compound, symmetry, method, result
RaHg₄F₁₂, Im3̄m, r²SCAN, energy above the hull (EAH) 37 meV atom⁻¹; cohesive energy Ec 2.68 eV per atom; total density of states (TDOS) at EF 0.28 per eV per atom; γ_band 11.4 mJ/(mol K²); crystallographic density Dx 6.11 g/cm^3; E_form (SOC) -1.864 eV per atom
YbRuB₄, Pbam, r²SCAN, energy above the hull (EAH) 0.0 meV atom⁻¹; cohesive energy Ec 6.13 eV per atom; total density of states (TDOS) at EF 0.48 per eV per atom; γ_band 6.78 mJ/(mol K²); crystallographic density Dx 8.88 g/cm^3; E_form (SOC) -0.637 eV per atom
Eu₃Bi₂S₄F₄, I4/mmm, r2SCAN+rVV10, energy above the hull (EAH) 16 meV atom⁻¹; cohesive energy Ec 4.70 eV per atom; total density of states (TDOS) at EF 1.09 per eV per atom; γ_band 33.4 mJ/(mol K²); crystallographic density Dx 6.83 g/cm^3; E_form (SOC) -2.519 eV per atom
Y₂RhPd, P4/mmm, r²SCAN, energy above the hull (EAH) 21 meV atom⁻¹; cohesive energy Ec 5.32 eV per atom; total density of states (TDOS) at EF 0.48 per eV per atom; γ_band 4.56 mJ/(mol K²); crystallographic density Dx 7.78 g/cm^3
Mg2Ag9In, P4/mmm, r²SCAN, energy above the hull (EAH) 5 meV atom⁻¹; cohesive energy Ec 2.74 eV per atom; total density of states (TDOS) at EF 0.24 per eV per atom; γ_band 6.7 mJ/(mol K²); crystallographic density Dx 8.83 g/cm^3
Y₄MgRu₂Cu, R3̄m, r²SCAN, energy above the hull (EAH) 50 meV atom⁻¹; cohesive energy Ec 4.59 eV per atom; total density of states (TDOS) at EF 0.68 per eV per atom; γ_band 12.80 mJ/(mol K²); crystallographic density Dx 6.32 g/cm^3
YbZn2As2, P-3m1, r²SCAN, energy above the hull (EAH) 0.0 meV atom⁻¹; cohesive energy Ec 2.94 eV per atom; total density of states (TDOS) at EF 0.14 per eV per atom; γ_band 1.65 mJ/(mol K²); crystallographic density Dx 7.39 g/cm^3; E_form (SOC) -0.789 eV per atom
Ce₃ZnS₆, Cmc2₁, r²SCAN, energy above the hull (EAH) 31 meV atom⁻¹; cohesive energy Ec 5.13 eV per atom; total density of states (TDOS) at EF 1.42 per eV per atom; γ_band 33.5 mJ/(mol K²); crystallographic density Dx 4.61 g/cm^3
Tl₃CrU₃S₈, R3̄m, r2SCAN+rVV10, energy above the hull (EAH) 78 meV atom⁻¹; cohesive energy Ec 4.82 eV per atom; total density of states (TDOS) at EF 0.33 per eV per atom; γ_band 11.6 mJ/(mol K²); crystallographic density Dx 6.75 g/cm^3; E_form (SOC) -1.223 eV per atom
Sc₅Sn, Cmmm, r²SCAN, energy above the hull (EAH) 39 meV atom⁻¹; cohesive energy Ec 4.20 eV per atom; total density of states (TDOS) at EF 0.79 per eV per atom; γ_band 11.16 mJ/(mol K²); crystallographic density Dx 4.01 g/cm^3; E_form (SOC) -0.300 eV per atom
BaAuTe₂, I4̄2d, r2SCAN+rVV10, energy above the hull (EAH) 103 meV atom⁻¹; cohesive energy Ec 3.76 eV per atom; total density of states (TDOS) at EF 0.23 per eV per atom; γ_band 2.12 mJ/(mol K²); crystallographic density Dx 7.50 g/cm^3; E_form (SOC) -0.993 eV per atom
Y₁₁Co₄Ga₉, Cmmm, r²SCAN, energy above the hull (EAH) 107 meV atom⁻¹; cohesive energy Ec 4.24 eV per atom; total density of states (TDOS) at EF 0.48 per eV per atom; γ_band 26.9 mJ/(mol K²); crystallographic density Dx 6.08 g/cm^3
Ti2Mn2Fe2GeSi, P-4m2, r²SCAN, energy above the hull (EAH) 177 meV atom⁻¹; cohesive energy Ec 4.52 eV per atom; total density of states (TDOS) at EF 0.54 per eV per atom; γ_band 10.24 mJ/(mol K²); crystallographic density Dx 6.54 g/cm^3
Sr₃FeN₃, P6₃/m, r²SCAN, energy above the hull (EAH) 0.0 meV atom⁻¹; cohesive energy Ec 4.29 eV per atom; total density of states (TDOS) at EF 0.03 per eV per atom; γ_band 0.49 mJ/(mol K²); crystallographic density Dx 4.52 g/cm^3
MgGa₂Al, P4/mmm, r²SCAN, energy above the hull (EAH) 87 meV atom⁻¹; cohesive energy Ec 2.77 eV per atom; total density of states (TDOS) at EF 0.34 per eV per atom; γ_band 3.20 mJ/(mol K²); crystallographic density Dx 4.54 g/cm^3
Y₃In₃HfTe₈, R3̄m, r2SCAN+rVV10, energy above the hull (EAH) 33 meV atom⁻¹; cohesive energy Ec 4.27 eV per atom; total density of states (TDOS) at EF 0.05 per eV per atom; γ_band 2.0 mJ/(mol K²); crystallographic density Dx 5.89 g/cm^3; E_form (SOC) -1.083 eV per atom
Co₂NiGe, I4/mmm, r²SCAN, energy above the hull (EAH) 109 meV atom⁻¹; cohesive energy Ec 4.52 eV per atom; total density of states (TDOS) at EF 0.74 per eV per atom; γ_band 7.00 mJ/(mol K²); crystallographic density Dx 9.12 g/cm^3
TiVMoGa, F4̄3m, r²SCAN, energy above the hull (EAH) 62 meV atom⁻¹; cohesive energy Ec 4.75 eV per atom; total density of states (TDOS) at EF 0.42 per eV per atom; γ_band 3.92 mJ/(mol K²); crystallographic density Dx 7.39 g/cm^3
Mn2Fe, C2/c, r²SCAN, energy above the hull (EAH) 133 meV atom⁻¹; cohesive energy Ec 3.57 eV per atom; total density of states (TDOS) at EF 0.61 per eV per atom; γ_band 4.29 mJ/(mol K²); crystallographic density Dx 7.09 g/cm^3
Pd₈Cu₂Ag, C2/m, r²SCAN, energy above the hull (EAH) 15 meV atom⁻¹; cohesive energy Ec 3.99 eV per atom; total density of states (TDOS) at EF 1.11 per eV per atom; γ_band 28.6 mJ/(mol K²); crystallographic density Dx 11.27 g/cm^3
La₄YS₅, I4/m, r²SCAN, energy above the hull (EAH) 17 meV atom⁻¹; cohesive energy Ec 5.85 eV per atom; total density of states (TDOS) at EF 0.56 per eV per atom; γ_band 13.1 mJ/(mol K²); crystallographic density Dx 5.42 g/cm^3
AuInSn, F4̄3m, r²SCAN, energy above the hull (EAH) 14 meV atom⁻¹; cohesive energy Ec 3.22 eV per atom; total density of states (TDOS) at EF 0.31 per eV per atom; γ_band 2.19 mJ/(mol K²); crystallographic density Dx 9.77 g/cm^3; E_form (SOC) -0.205 eV per atom
K₈As₂O, P1̄, r2SCAN+rVV10, energy above the hull (EAH) 69 meV atom⁻¹; cohesive energy Ec 2.09 eV per atom; total density of states (TDOS) at EF 0.04 per eV per atom; γ_band 1.0 mJ/(mol K²); crystallographic density Dx 1.95 g/cm^3
HfNbZn6, P4/mmm, r²SCAN, energy above the hull (EAH) 15 meV atom⁻¹; cohesive energy Ec 2.91 eV per atom; total density of states (TDOS) at EF 0.45 per eV per atom; γ_band 8.40 mJ/(mol K²); crystallographic density Dx 8.94 g/cm^3; E_form (SOC) -0.207 eV per atom